Computed values

Fe7MoP8Se8 [P1] by r2SCAN → conventional cell volume (Z = 1) 363.1 Å³
Cu17Sn2 [R-3m] by r2SCAN → conventional cell volume (hexagonal axes, Z = 3) 741.6 Å³